Simulation summary

According to PET-OMat-S (machine-learned potential), Fe4Ir2GaSi in P-4m2, no. 115 has a formation energy of -0.27 eV/atom.
At the DFT-PBEsol level, Mg5Ag6Pb in Immm, no. 71 shows a formation energy of -0.18 eV/atom.
At the r2SCAN+rVV10 level, Cu2Se3 in P-1, no. 2 shows a formation energy of -0.09 eV/atom.
At the DFT-r2SCAN level, Ga4Al3P4As3 in Imm2 shows a formation energy of -0.58 eV/atom.
According to r2SCAN+U, Li2Mg5Si4O14 in P-1, no. 2 (NSP calculation) has a formation energy of -3.03 eV/atom.
According to r2SCAN+U, Li2CrO4 in R-3 has a formation energy of -2.08 eV/atom. As measured, it has a formation enthalpy of -331.9 kcal/mol, or -2.056 eV/atom (298 K).
According to PET-OMat-S (machine-learned potential), AlB2-type zirconium diboride has a formation energy of -0.99 eV/atom. When it is measured, the formation enthalpy is -322.59 kJ/mol, or -1.1145 eV/atom (298 K).
According to DFT-r2SCAN, SrNi2B2N in I4/mmm has a formation energy of -0.62 eV/atom.
At the r2SCAN+rVV10 level, GdBiSe3 in R3m shows a formation energy of -1.25 eV/atom.
At the SCAN+rVV10 level, RbNa2TaSe4 in I-42m, no. 121 shows a formation energy of -1.17 eV/atom.
According to r2SCAN+rVV10, Ta3Se in P4/nmm, no. 129 has a formation energy of -0.41 eV/atom.
At the PET-OMat-S (machine-learned potential) level, Ti2Ni3CuGa2 in P3m1 shows a formation energy of -0.44 eV/atom.
At the WC level, Au4CuIn in Cmmm (remark: doubtful: it includes the strain energy of another functional's geometry) shows a formation energy of -0.06 eV/atom.
At the DFT-r2SCAN level, Ba3Sn3N4 in P4/nmm shows a formation energy of -0.31 eV/atom.
According to r2SCAN+U, MgFeNpO6 in P-31c has a formation energy of -2.28 eV/atom.
At the DFT-r2SCAN level, HfZrRhZn in P4mm shows a formation energy of -0.55 eV/atom.
According to DFT-r2SCAN, barium zinc fluoride (BaZnF4) in P21/c, no. 14 has a formation energy of -3.38 eV/atom.
At the DFT-r2SCAN level, La4RuSn8 in Pmm2, no. 25 shows a formation energy of -0.66 eV/atom.
According to DFT-HSE06, MgSeO4 in Cmcm has a formation energy of -1.41 eV/atom. In experiments on MgSeO4 (phase not stated), the formation enthalpy is -968.51 kJ/mol, or -1.673 eV/atom (298 K).
At the optB86b-vdW level, BaAu2BAs in I4mm, no. 107 shows a formation energy of -0.24 eV/atom.
According to r2SCAN+rVV10, Ga2SiTe in I-42d, no. 122 has a formation energy of -0.18 eV/atom.
At the DFT-r2SCAN level, Mn3Pd4In in Pmma, no. 51 shows a formation energy of -0.51 eV/atom.
According to DFT-r2SCAN, CaAl2TaS6 in P-1, no. 2 has a formation energy of -1.39 eV/atom.
According to DFT-r2SCAN, Y2Rh5Sb3 in Cmc21, no. 36 has a formation energy of -0.74 eV/atom.